{"compound": "GeV3O9", "space_group": "Cc", "method": "HSE06", "remark": "without scattering by spins", "lattice thermal conductivity along a at 300 K by the Boltzmann equation in HSE06 [W/(m K)]": 2.20, "lattice thermal conductivity along b at 300 K by the Boltzmann equation in HSE06 [W/(m K)]": 1.84, "lattice thermal conductivity along c at 300 K by the Boltzmann equation in HSE06 [W/(m K)]": 1.97, "mean lattice thermal conductivity with one isotope of each element at 300 K by the Boltzmann equation in HSE06 [W/(m K)]": 2.06, "lattice thermal conductivity in its best direction at 300 K by the Boltzmann equation in HSE06 [W/(m K)]": 2.37}
{"compound": "ThB4O8", "space_group": "C2/c", "method": "HSE06", "lattice thermal conductivity along a at 300 K by the Boltzmann equation in HSE06 [W/(m K)]": 10.47, "lattice thermal conductivity along b at 300 K by the Boltzmann equation in HSE06 [W/(m K)]": 10.78, "lattice thermal conductivity along c at 300 K by the Boltzmann equation in HSE06 [W/(m K)]": 12.31, "free path beyond which half of the heat is carried at 300 K by the Boltzmann equation in HSE06 [nm]": 41.2, "mean lattice thermal conductivity with one isotope of each element at 300 K by the Boltzmann equation in HSE06 [W/(m K)]": 11.21, "share of the heat-carrying phonons' scattering that is by four-phonon collisions at 300 K by the Boltzmann equation in HSE06 [%]": 4.0}